{"formula": "W2Ru2GeSi7", "sg": "P4mm", "xc": "PBEsol", "net moment per formula unit [μB]": 0.27}
{"formula": "hexagonal Nb₆As₂S₇", "sg": "P-62m", "xc": "B3LYP", "net moment per formula unit [μB]": 0.00}
{"formula": "orthorhombic SrTa₃O₆", "sg": "Immm", "xc": "r2SCAN", "net moment per formula unit [μB]": 0.00}
{"formula": "orthorhombic SrCa₃Cu", "sg": "Cmcm", "xc": "r2SCAN", "net moment per formula unit [μB]": 0.00}
{"formula": "orthorhombic Cs₂TaNiS₄", "sg": "Fddd", "xc": "r²SCAN+rVV10", "net moment per formula unit [μB]": 0.00}
{"formula": "trigonal Al₃₅MoN₃₆", "sg": "P3m1", "xc": "r2SCAN", "remark": "the magnetic order is undecided", "net moment per formula unit [μB]": 1.00}
{"formula": "rhombohedral K₄CdAs₂", "sg": "R-3m", "xc": "HSE06+D3", "net moment per formula unit [μB]": 0.00}
{"formula": "Tm3Pd4Zn4", "sg": "Immm", "xc": "PBE", "remark": "4f moments left out", "net moment per formula unit [μB]": 0.00}